{"compound": "LiBiO2", "space_group": "P4mm", "method": "r2SCAN+D4", "unit cell volume [Å³]": 56.51, "number of formula units Z": 1}
{"compound": "Cd2HgF6", "space_group": "C2/m", "method": "DFT (LDA)", "unit cell volume [Å³]": 461.4, "number of formula units Z": 4, "volume per atom [Å³]": 12.82}
{"compound": "Rb2LiRhCl6", "space_group": "P-3m1", "method": "r2SCAN+rVV10", "unit cell volume (Z = 1) [Å³]": 243.6}
{"compound": "LiYbRhSb", "space_group": "F-43m", "method": "SevenNet-0 (machine-learned potential)", "unit cell volume (16 atoms) [Å³]": 289.9}